Computed values

The point defect Hᵢ in akimotoite (MgSiO₃) was studied in r²SCAN with HSE06 band edges, where its photoluminescence linewidth at 300 K for recombination of a valence-band hole with the defect in charge state -1 equals 1.20 eV. Vanadium substituting for Hf in ordered CaHf₀.₅Zr₀.₅O₃ (P2₁/c, No. 14) was studied in r²SCAN with HSE06 band edges, where its free-to-bound emission linewidth at 300 K (electron capture in charge state +1) equals 0.66 eV. Within r²SCAN with HSE06 band edges, the point defect V(Si) in La₂SiO₄Se (Pbcm, No. 57) (remark: further charges may be stable) is found to have a free-to-bound emission linewidth at 300 K (electron capture in charge state -3) of 0.53 eV. Within r²SCAN with HSE06 band edges, the point defect B(C) in Al₄CO₄ (Cmc2₁, No. 36) (remark: further charges may be stable) is found to have a photoluminescence linewidth at 300 K for recombination of a valence-band hole with the defect in charge state -1 of 0.66 eV. The point defect F(O) in Ca₂Zr₃O₈ (C2/m, No. 12) (Wyckoff site 4i, x = 0.4, y = 0, z = 0.57) was studied in r²SCAN with HSE06 band edges (remark: further charges may be stable), where its photoluminescence linewidth at 300 K for recombination of a valence-band hole with the defect in charge state 0 equals 0.69 eV. Within r²SCAN+rVV10 with HSE06 band edges, interstitial S in MgCd3S4 (P-43m) is found to have a free-to-bound emission linewidth at 300 K (electron capture in charge state +1) of 0.38 eV. Within r²SCAN with HSE06 band edges, the point defect F(O) in Lu₆WO₁₂ (R3̄, No. 148) (frac. coords [0.03, 0.22, 0.4], Wyckoff symbol 18f) is found to have a photoluminescence linewidth at 300 K for recombination of a valence-band hole with the defect in charge state 0 of 0.65 eV. Within r²SCAN with HSE06 band edges, the point defect V(S) in ordered AgSn₀.₅Ge₀.₅S₂ (Pmn2₁, No. 31) (site multiplicity 4, Wyckoff letter b, coordinates 0.2, 0.19, 0.59) (remark: further charges may be stable) is found to have a free-to-bound emission linewidth at 300 K (electron capture in charge state +2) of 0.45 eV. The point defect V(Rh) in skutterudite Rh₂Ge₃Se₃ (frac. coords [0.0, 0.5, 0.25], Wyckoff symbol 18f) was studied in r²SCAN with HSE06 band edges, where its free-to-bound emission linewidth at 300 K (electron capture in charge state -1) equals 0.19 eV. The point defect Mn(Mg) in diopside (CaMgSi₂O₆) was studied in r²SCAN with HSE06 band edges, where its free-to-bound emission linewidth at 300 K (electron capture in charge state +1) equals 0.84 eV. Within r²SCAN with HSE06 band edges, F vacancy in Na4AgF5 (Immm) (site 4j at 0.5 0 0.11) (remark: further charges may be stable) is found to have a photoluminescence linewidth at 300 K for recombination of a valence-band hole with the defect in charge state 0 of 0.67 eV. The point defect V(P) in chalcopyrite MgGeP₂ was studied in r²SCAN with HSE06 band edges (remark: further charges may be stable), where its photoluminescence linewidth at 300 K for recombination of a valence-band hole with the defect in charge state -1 equals 0.27 eV. The point defect As(Ge) in Ge(SeO₃)₂ (P2₁/c, No. 14) was studied in r²SCAN with HSE06 band edges, where its photoluminescence linewidth at 300 K for recombination of a valence-band hole with the defect in charge state -1 equals 0.70 eV. The point defect S(Zn) in spinel ZnAl₂S₄ was studied in r²SCAN with HSE06 band edges, where its photoluminescence linewidth at 300 K for recombination of a valence-band hole with the defect in charge state -1 equals 0.55 eV. The point defect Mg(Y) in double perovskite Ba₂YSbO₆ was studied in r²SCAN with HSE06 band edges, where its free-to-bound emission linewidth at 300 K (electron capture in charge state 0) equals 0.62 eV. The point defect N(O) in Sr₂Zr₃O₈ (C2/m, No. 12) (Wyckoff site 4i, x = 0.1, y = 0, z = 0.41) was studied in r²SCAN with HSE06 band edges (remark: further charges may be stable), where its free-to-bound emission linewidth at 300 K (electron capture in charge state 0) equals 0.71 eV. Within r²SCAN+rVV10 with HSE06 band edges, the point defect Se(Cl) in TaI₂Cl₂ (Immm, No. 71) is found to have a photoluminescence linewidth at 300 K for recombination of a valence-band hole with the defect in charge state -1 of 0.33 eV. Within r²SCAN with HSE06 band edges, the point defect N(As) in TaRuAs (F4̄3m, No. 216) (remark: further charges may be stable) is found to have a photoluminescence linewidth at 300 K for recombination of a valence-band hole with the defect in charge state -1 of 0.26 eV. The point defect Mg(Cu) in BaCuSeF (P4/nmm, No. 129) was studied in r²SCAN with HSE06 band edges, where its photoluminescence linewidth at 300 K for recombination of a valence-band hole with the defect in charge state -1 equals 0.46 eV. Within r²SCAN+rVV10 with HSE06 band edges, interstitial Dy in DyPSe3S (P-1) (remark: further charges may be stable) is found to have a free-to-bound emission linewidth at 300 K (electron capture in charge state +3) of 0.30 eV. The point defect Ga(Zn) in La₃ZnGaSe₇ (P6₃, No. 173) was studied in r²SCAN+rVV10 with HSE06 band edges, where its photoluminescence linewidth at 300 K for recombination of a valence-band hole with the defect in charge state -1 equals 0.37 eV. Within r²SCAN with HSE06 band edges, the point defect Hᵢ in K₃VO₃S (P2₁/m, No. 11) is found to have a photoluminescence linewidth at 300 K for recombination of a valence-band hole with the defect in charge state 0 of 0.66 eV. The point defect N(S) in ordered Cd₀.₇₅Zn₀.₂₅S (P4̄3m, No. 215) was studied in r²SCAN with HSE06 band edges, where its free-to-bound emission linewidth at 300 K (electron capture in charge state 0) equals 0.33 eV. The point defect Cl(O) in Lu₂WO₆ (P2₁2₁2₁, No. 19) (4a position with (x, y, z) = (0.18, 0.64, 0.82)) was studied in r²SCAN with HSE06 band edges, where its photoluminescence linewidth at 300 K for recombination of a valence-band hole with the defect in charge state 0 equals 0.67 eV.